According to r2SCAN, HfSn2 (Cmcm) has a mean atomic volume of 23 Å3/atom.

According to r²SCAN+U, FrMn2P6O18 (C2/m) has a mean atomic volume of 15 Å3/atom.